Simulation summary

film of R-3c AlF$_3$ (10-14) on F-43m BeS (110) by r2SCAN+rVV10 -> work of separation W$_{sep}$ 1.08 J m⁻², minimum atom–atom distance between film and substrate 1.57 Å, potential step due to the interface dipole 1.95 eV
GeSi$_2$O$_6$ (C2/c), point defect P$_\text{Si}$ by DD-RSH-CAM -> transition level ε(-1/+1) measured from the VBM 7.64 eV, transition level ε(-1/+1) measured down from the CBM 2.19 eV
MgPd$_2$ (Pnma), (001) slab by DFT-r2SCAN -> work function 4.1 eV
chalcopyrite copper gallium telluride by r2SCANh (remark: without LO-TO splitting) -> highest Γ-point phonon frequency 210 cm^-1
Nb$_{14}$WRh (Cmmm), point defect v$_\text{Nb}^{0}$ (site 4 of 6), periodic cell with 32 atoms by r2SCAN+SOC -> density of states N(E) averaged over approximately E$_F$ ± 0.4 eV 1.096 states/eV per atom
Co$_2$FeGeO$_6$ (R3), T = 600 K by r2SCAN+U -> frequency below which phonons contribute 50% of κ$_L$ in 100 nm grains 110 cm^-1, frequency below which phonons contribute 90% of κ$_L$ in 100 nm grains 233 cm^-1
CaMg$_6$Zr (P-6m2) by DFT-r2SCAN -> heat of formation 0.0 eV atom⁻¹
film of I4/mcm CuAl$_2$ (211) on Pca2$_1$ HfO$_2$ (110) by r2SCAN+rVV10 (remark: this method failed a lab check: work of separation) -> work of separation W$_{sep}$ 1.78 J m⁻²
Co$_3$Ga$_2$B$_2$ (Cmmm) by DFT-r2SCAN -> heat of formation -0.1 eV atom⁻¹
Cu$_2$Cr$_3$SbS$_8$ (R-3m), point defect Fe$_\text{Cu}$, substitution level 1/4 by DFT-PBEsol -> density of states N(E) averaged over approximately E$_F$ ± 0.4 eV 0.395 states/eV per atom, electron spin polarization in an energy window around E$_F$ 16.71 %, M$_{tot}$ per cell 20.23 Bohr magnetons, highest spin magnetic moment among all atomic sites 2.938 Bohr magnetons
Hf$_2$ZnGa$_5$ (Cmmm) by HISS+SOC -> volume 17 Å3/atom
Hf$_3$NiRh$_2$Al$_3$ (P-62m) by DFT-r2SCAN -> electron occupation of the 5d subshell per hafnium atom 3.0, centre of gravity of the occupied Hf 5d states with respect to the Fermi energy -2.66 eV, electron occupation of the 3d subshell per nickel atom 8.9, centre of gravity of the occupied Ni 3d states with respect to the Fermi energy -2.31 eV, electron occupation of the 4d subshell per rhodium atom 8.3, centre of gravity of the occupied Rh 4d states with respect to the Fermi energy -3.18 eV
Zr$_5$Nb (P-62m) by DFT-r2SCAN -> imaginary part of the dielectric constant due to interband transitions at 0.5 eV 74, imaginary part of the dielectric constant due to interband transitions at 0.75 eV 51, imaginary part of the dielectric constant due to interband transitions at 1 eV 46, imaginary part of the dielectric constant due to interband transitions at 1.25 eV 50, imaginary part of the dielectric constant due to interband transitions at 1.5 eV 38, imaginary part of the dielectric constant due to interband transitions at 2 eV 30
cubic Laves phase NbCr$_2$, under uniaxial strain of -1.6% in the [001] direction by DFT-PBEsol -> lowest zone-centre optic mode frequency (negative when imaginary) 193.5 cm^-1
Pnma Sb$_2$Se$_3$ (100)/R-3m Ba$_3$As$_2$O$_8$ (01-12) junction by r2SCAN+rVV10 with HSE06 band edges -> band offset VBM(film) − VBM(substrate) 2.59 eV, band offset CBM(film) − CBM(substrate) -2.33 eV
silver gallium sulfide (Pna2$_1$), (110) slab, top layer AgS, then Ag, from the bulk band edges by DFT-HSE06 -> VBM depth below vacuum 6.9 eV